Computed values

We ran HSE06 on a (001)-oriented SmMoO4F surface (P2_1/c, No. 14) (O termination above F (out of OF), O (out of OF) and Mo, from the bulk band edges) (remark: 4f levels left out) and found that its surface ionization potential (IP) is 9.70 eV. When a (100)-oriented BaHgSnTe4 surface (P4/nbm, No. 125) is calculated with r2SCAN+rVV10, the surface ionization potential (IP) is 5.44 eV. We ran r²SCAN on a (001)-oriented CaFe2O4-type BaLa2O4 surface and found that its surface ionization potential (IP) is 4.54 eV. When a (010)-oriented SrYBS4 surface (P2_1/m, No. 11) (S termination above SrYBS2, from the bulk band edges) is calculated with HSE06, the surface ionization potential (IP) is 6.21 eV. We ran HSE06 on a (100)-oriented α-yttrium fluorosulfide surface (YSF termination above YSF, from the bulk band edges) and found that its surface ionization potential (IP) is 6.18 eV. We ran r²SCAN on a (001)-oriented monoclinic GaAlO3 surface (C2/m, No. 12) (O termination above Al, from the bulk band edges) and found that its surface ionization potential (IP) is 8.45 eV. We ran r2SCAN+rVV10 on a (011)-oriented SbAsO4 surface (P2_1/m, No. 11) (Sb termination above O and 2 O, from the bulk band edges) and found that its surface ionization potential (IP) is 5.63 eV. We ran HSE06 on the (001) surface of CuMoO4-III (P-1) (17.4 Å film) (remark: not the ground state) and found that its surface ionization potential (IP) is 8.01 eV. We ran HSE06 on a (101)-oriented chalcopyrite copper aluminum diselenide surface (I-42d, No. 122) (Cu termination above Se and Cu, from the bulk band edges) and found that its surface ionization potential (IP) is 5.80 eV. When a (110)-oriented BaSeF surface (C2/m, No. 12) (Ba termination above F, from the bulk band edges) is calculated with HSE06, the surface ionization potential (IP) is 4.38 eV. When the (01-12) surface of Cr2O3 (R-3c) (ending in O over Cr, from the bulk band edges) is calculated with r2SCAN+U, the surface ionization potential (IP) is 5.82 eV. We ran r2SCAN+U on a (130)-oriented AgNiF3 surface (Cmcm, No. 63) (Ag termination above F, from the bulk band edges) and found that its surface ionization potential (IP) is 6.20 eV. When the (01-1) surface of Au2SnF8 (P-1) (ending in F over F and F, from the bulk band edges) is calculated with r2SCAN+rVV10, the surface ionization potential (IP) is 9.14 eV. We ran HSE03 on the (11-20) surface of Mg2HgZn2Se5 (R3m) (4.1 Å film) and found that its surface ionization potential (IP) is 6.27 eV. We ran HSE06 on a (011)-oriented AgPS surface (Pnma, No. 62) (Ag termination above P, from the bulk band edges) and found that its surface ionization potential (IP) is 5.46 eV. When a (110)-oriented KAuC2 surface (P4/mmm, No. 123) (12.0 Å film) is calculated with HSE06, the surface ionization potential (IP) is 5.57 eV. We ran HSE06 on the (100) surface of SrLa3MgAlO8 (Amm2) (ending in half a plane of O over SrLaAlO2, from the bulk band edges) and found that its surface ionization potential (IP) is 6.48 eV. We ran r2SCAN+rVV10 on the (001) surface of Mg2SnSiAs4 (I-4) (ending in half a plane of As over MgSn, from the bulk band edges) and found that its surface ionization potential (IP) is 5.46 eV. We ran HSE06 on the (011) surface of KAsO3 (P212121) (ending in KO over KO and O, from the bulk band edges) and found that its surface ionization potential (IP) is 7.36 eV. When the (11-20) surface plane of CaP (calcium monophosphide) (P-62m, No. 189) (Ca termination above 2 Ca and 6 P, from the bulk band edges) is calculated with r²SCAN (remark: The ionisation energy lies outside the usual range, so it may be wrong), the surface ionization potential (IP) is 1.73 eV. We ran HSE06 on the (10-10) surface plane of Cs2PbCl6 (cesium hexachloroplumbate(IV)) (P-3m1, No. 164) (12.6 Å film) and found that its surface ionization potential (IP) is 7.36 eV. When the (001) surface plane of NaLiCO3 (lithium sodium carbonate) (P1, No. 1) (Na termination above Na and O, from the bulk band edges) is calculated with r²SCAN, the surface ionization potential (IP) is 4.81 eV. When the (11-20) surface of CsScS2 (R3m) (13.4 Å film) is calculated with r2SCAN+rVV10+SOC, the surface ionization potential (IP) is 4.10 eV. We ran HSE06 on the (10-10) surface of Ba2InAlO5 (P63/mmc) (ending in half a plane of O over Ba3In2O2, 4 O and Ba2Al4O4, from the bulk band edges) and found that its surface ionization potential (IP) is 6.00 eV.